crystal	space group	method	result
Mg2HfZr	P21/m	r²SCAN	E_above_hull 57 meV atom⁻¹; cohesive energy (E_coh) 3.83 eV atom⁻¹; density of states at the Fermi level 0.71 per eV per atom; bare Sommerfeld coefficient 6.68 mJ/(mol K²); volumetric mass density 5.70 g/cm^3; DFT+SOC formation energy 0.040 eV atom⁻¹
LiSmGe	P6̄2m, hexagonal	r²SCAN	E_above_hull 0.0 meV atom⁻¹; density of states at the Fermi level 0.03 per eV per atom; bare Sommerfeld coefficient 0.21 mJ/(mol K²); volumetric mass density 5.91 g/cm^3